Computed values

- V2H in I41/amd: r2SCAN (remark: elastically unstable) elastic stiffness C11 308 GPa, elastic stiffness C12 168 GPa, elastic stiffness C13 123 GPa, elastic stiffness C33 398 GPa, elastic stiffness C44 55.1 GPa, elastic stiffness C66 -6.2 GPa
- CaYZnIn in F-43m: r2SCAN elastic stiffness C11 79.6 GPa, elastic stiffness C12 36.3 GPa, elastic stiffness C44 43.9 GPa
- Mg3Pd2Ga9 in Immm: r2SCAN elastic stiffness C44 25.6 GPa, elastic stiffness C55 27.2 GPa, elastic stiffness C66 36.6 GPa
- Sr8CoMn2N8 in C2/m: r2SCAN elastic stiffness C44 35.6 GPa, elastic stiffness C55 29.4 GPa, elastic stiffness C66 35.7 GPa, elastic stiffness C15 12.2 GPa, elastic stiffness C25 -3.6 GPa, elastic stiffness C35 4.7 GPa
- hexagonal perovskite Ba3TmRu2O9: r2SCAN elastic stiffness C11 225 GPa, elastic stiffness C12 81.4 GPa, elastic stiffness C13 90.6 GPa, elastic stiffness C33 243 GPa, elastic stiffness C44 50.1 GPa
- C18H18Eu2N2O22 in P-1: r2SCAN+rVV10 elastic stiffness C11 29.6 GPa, elastic stiffness C12 15.7 GPa, elastic stiffness C13 22.3 GPa, elastic stiffness C22 102 GPa, elastic stiffness C23 12.6 GPa, elastic stiffness C33 54.3 GPa
- Nd4V5Si4O22 in P-1: r2SCAN+U elastic stiffness C11 275 GPa, elastic stiffness C12 120 GPa, elastic stiffness C13 93.9 GPa, elastic stiffness C22 253 GPa, elastic stiffness C23 115 GPa, elastic stiffness C33 322 GPa
- YPTeS3 in P-1: r2SCAN+rVV10 elastic stiffness C44 9.6 GPa, elastic stiffness C55 14.2 GPa, elastic stiffness C66 13.8 GPa, elastic stiffness C14 2.6 GPa, elastic stiffness C15 -8.9 GPa, elastic stiffness C16 -12.9 GPa
- CuGaTeSe in Cc: r2SCAN+rVV10 and r2SCAN elastic stiffness C11 111 GPa, elastic stiffness C12 30.4 GPa, elastic stiffness C13 52.5 GPa, elastic stiffness C22 111 GPa, elastic stiffness C23 52.5 GPa, elastic stiffness C33 89.8 GPa
- YBi3Cr4O12 in Pm: r2SCAN+U and HSE06 elastic stiffness C44 105 GPa, elastic stiffness C55 103 GPa, elastic stiffness C66 87.2 GPa, elastic stiffness C15 3.7 GPa, elastic stiffness C25 -1.0 GPa, elastic stiffness C35 -0.5 GPa
- KIO2F2 in Pca21: r2SCAN elastic stiffness C11 38.8 GPa, elastic stiffness C12 19.1 GPa, elastic stiffness C13 7.5 GPa, elastic stiffness C22 34.2 GPa, elastic stiffness C23 25.4 GPa, elastic stiffness C33 36.7 GPa
- C18H4CuF10N2O4 in P-1: r2SCAN+rVV10 elastic stiffness C11 19.6 GPa, elastic stiffness C12 12.9 GPa, elastic stiffness C13 14.4 GPa, elastic stiffness C22 46.3 GPa, elastic stiffness C23 10.9 GPa, elastic stiffness C33 27.4 GPa
- ZnSe in R3m: r2SCAN elastic stiffness C11 108 GPa, elastic stiffness C12 49.0 GPa, elastic stiffness C13 37.4 GPa, elastic stiffness C33 123 GPa, elastic stiffness C44 25.6 GPa, elastic stiffness C14 -3.5 GPa
- InAsO4 in Pnma: r2SCAN elastic stiffness C11 192 GPa, elastic stiffness C12 67.5 GPa, elastic stiffness C13 70.9 GPa, elastic stiffness C22 144 GPa, elastic stiffness C23 44.9 GPa, elastic stiffness C33 104 GPa
- BaCaZnAs2 in Cmc21: r2SCAN+rVV10 elastic stiffness C44 24.0 GPa, elastic stiffness C55 34.8 GPa, elastic stiffness C66 47.2 GPa
- Ca3ZnGa3 in C2/m: r2SCAN elastic stiffness C11 77.2 GPa, elastic stiffness C12 30.4 GPa, elastic stiffness C13 30.0 GPa, elastic stiffness C22 78.5 GPa, elastic stiffness C23 28.4 GPa, elastic stiffness C33 84.3 GPa
- SrMgNi(PO4)2 in P-1: r2SCAN+U elastic stiffness C24 5.1 GPa, elastic stiffness C25 8.9 GPa, elastic stiffness C26 9.1 GPa, elastic stiffness C34 4.4 GPa, elastic stiffness C35 9.0 GPa, elastic stiffness C36 1.8 GPa
- Ru2OF5 in P3121: r2SCAN elastic stiffness C11 99.3 GPa, elastic stiffness C12 10.3 GPa, elastic stiffness C13 52.2 GPa, elastic stiffness C33 124 GPa, elastic stiffness C44 69.9 GPa, elastic stiffness C14 -33.1 GPa
- HfNbC in Pmn21: r2SCAN elastic stiffness C11 398 GPa, elastic stiffness C12 86.3 GPa, elastic stiffness C13 153 GPa, elastic stiffness C22 290 GPa, elastic stiffness C23 206 GPa, elastic stiffness C33 316 GPa
- Sr2Mg12Sn7 in P-3: r2SCAN elastic stiffness C15 2.1 GPa
- C10H24Cl4CuN4S2 in P-1: r2SCAN+rVV10 elastic stiffness C44 14.3 GPa, elastic stiffness C55 5.5 GPa, elastic stiffness C66 6.3 GPa, elastic stiffness C14 3.0 GPa, elastic stiffness C15 4.7 GPa, elastic stiffness C16 3.1 GPa
- V2Si4O11 in P-1: r2SCAN+U elastic stiffness C11 231 GPa, elastic stiffness C12 39.1 GPa, elastic stiffness C13 58.9 GPa, elastic stiffness C22 149 GPa, elastic stiffness C23 46.2 GPa, elastic stiffness C33 223 GPa
- Sr4FeNbO8 in Cmmm: r2SCAN+U elastic stiffness C44 60.1 GPa, elastic stiffness C55 84.8 GPa, elastic stiffness C66 68.6 GPa
- Gd2OS2 in P21/c: r2SCAN elastic stiffness C46 -1.3 GPa
- AgWO4 in P2/c: r2SCAN (remark: elastically unstable) elastic stiffness C11 146 GPa, elastic stiffness C12 74.2 GPa, elastic stiffness C13 100 GPa, elastic stiffness C22 120 GPa, elastic stiffness C23 74.5 GPa, elastic stiffness C33 259 GPa
- Cr2MoO8 in Cm: r2SCAN+U+rVV10 elastic stiffness C44 20.6 GPa, elastic stiffness C55 29.5 GPa, elastic stiffness C66 63.6 GPa, elastic stiffness C15 -10.3 GPa, elastic stiffness C25 1.6 GPa, elastic stiffness C35 5.4 GPa
- Ag2MnF8 in C2/m: r2SCAN+U elastic stiffness C46 3.4 GPa
- Sc3ZnC4 in Immm: r2SCAN elastic stiffness C11 282 GPa, elastic stiffness C12 82.0 GPa, elastic stiffness C13 81.5 GPa, elastic stiffness C22 389 GPa, elastic stiffness C23 51.4 GPa, elastic stiffness C33 334 GPa
- Ca3AuAl3Ge2 in P-62m: r2SCAN elastic stiffness C11 131 GPa, elastic stiffness C12 33.1 GPa, elastic stiffness C13 35.9 GPa, elastic stiffness C33 155 GPa, elastic stiffness C44 68.4 GPa
- Ag4Zn3In in Immm: r2SCAN elastic stiffness C44 3.8 GPa, elastic stiffness C55 51.5 GPa, elastic stiffness C66 53.0 GPa
- Mg2Co3CrS8 in R-3m: r2SCAN elastic stiffness C11 169 GPa, elastic stiffness C12 68.6 GPa, elastic stiffness C13 63.3 GPa, elastic stiffness C33 172 GPa, elastic stiffness C44 34.8 GPa, elastic stiffness C14 13.5 GPa
- Ca4Ag3Al in Pmm2: r2SCAN elastic stiffness C11 38.7 GPa, elastic stiffness C12 34.4 GPa, elastic stiffness C13 26.5 GPa, elastic stiffness C22 56.1 GPa, elastic stiffness C23 33.8 GPa, elastic stiffness C33 56.9 GPa